Simulation summary

| crystal | space group | theory | remark | result |
|---|---|---|---|---|
| Im-3m Ta(100) on P4/mmm MnIr(110) | - | r2SCAN+rVV10 | - | interface separation energy 4.75 J m-2; shortest interatomic distance across the interface 2.40 angstrom; contact potential V_c -1.01 eV |
| ZrRu2 on a 6H-SiC(000-1) substrate | - | r2SCAN with HSE06 band edges | this method failed its lab check | barrier height Φ_Bn 1.26 eV; barrier height Φ_Bp 1.64 eV |
| NaPu2Cl6 | P42/mnm | r2SCAN+rVV10 | - | theoretical E_g 0.1 eV |
| Dy3WO9B | P63 | r2SCAN | - | Dy 5d electron count per atom (filled states) 1.1; DOS-weighted average of E − E_VBM over occupied Dy 5d states -2.69 eV; W 5d electron count per atom (filled states) 3.0; DOS-weighted average of E − E_VBM over occupied W 5d states -4.09 eV; B 2p electron count per atom (filled states) 1.0; DOS-weighted average of E − E_VBM over occupied B 2p states -4.34 eV |